DFT results

RbSb(SO4)F2 in Pna21 by r2SCAN meta-GGA => vibrational entropy (50 K) 40.5 J/(mol K), vibrational entropy (100 K) 95.4 J/(mol K), vibrational entropy (200 K) 179.1 J/(mol K), vibrational entropy (298 K) 240.3 J/(mol K), vibrational entropy (600 K) 370.8 J/(mol K), vibrational entropy (1000 K) 477.9 J/(mol K)
SrRuPF in #129 by PBEsol+DMFT => electronic heat capacity coefficient γ 3.352 mJ/(mol K²)
Y2IrGa8 in #123 by r2SCAN meta-GGA => energy above hull 34 meV/atom, cohesive energy 4.04 eV/atom, states at Fermi level 0.34 per eV per atom, unenhanced Sommerfeld coefficient 8.8 mJ/(mol K²), density 7.57 g/cm³, formation energy with spin-orbit coupling -0.575 eV/atom
L12 TmAl3 by r2SCAN meta-GGA => energy above hull 0.0 meV/atom, states at Fermi level 0.28 per eV per atom, unenhanced Sommerfeld coefficient 2.64 mJ/(mol K²), density 5.62 g/cm³; vs measured: density 5.598 g/cm³ (X-ray density)
Ag2Mn2InS6 in C2/m by r2SCAN meta-GGA => energy above hull 54 meV/atom, cohesive energy 3.54 eV/atom, states at Fermi level 0.29 per eV per atom, unenhanced Sommerfeld coefficient 7.5 mJ/(mol K²), density 4.95 g/cm³
TiTa4Mo in #216 by PBEsol+DMFT => electronic heat capacity coefficient γ 24.024 mJ/(mol K²)
Cr5S8 in #12 by r2SCAN meta-GGA => energy above hull 29 meV/atom, cohesive energy 4.13 eV/atom, states at Fermi level 0.20 per eV per atom, unenhanced Sommerfeld coefficient 6.1 mJ/(mol K²), density 3.80 g/cm³
Ca2RhPtP2 in #26 by r2SCAN meta-GGA => energy above hull 39 meV/atom, cohesive energy 4.86 eV/atom, states at Fermi level 0.67 per eV per atom, unenhanced Sommerfeld coefficient 9.54 mJ/(mol K²), density 6.25 g/cm³, formation energy with spin-orbit coupling -1.180 eV/atom
Y5Sb4Se in #139 by r2SCAN+rVV10 => energy above hull 15 meV/atom, cohesive energy 5.10 eV/atom, states at Fermi level 0.22 per eV per atom, unenhanced Sommerfeld coefficient 5.2 mJ/(mol K²), density 5.90 g/cm³, formation energy with spin-orbit coupling -1.537 eV/atom
RbI2Br4 in #70 by r2SCAN+rVV10 => energy above hull 100 meV/atom, cohesive energy 1.93 eV/atom, states at Fermi level 0.48 per eV per atom, unenhanced Sommerfeld coefficient 7.84 mJ/(mol K²), density 3.85 g/cm³, formation energy with spin-orbit coupling -0.558 eV/atom
amorphous Si50K30B13Na7 oxide by r2SCAN+rVV10 (remark: a learned potential made the glass; the cells have voids) => vibrational entropy at 300 K 2.24 k_B per atom, zero-point energy 91.6 meV/atom
Ti6Y2N in #164 by PBEsol+DMFT => electronic heat capacity coefficient γ 24.714 mJ/(mol K²)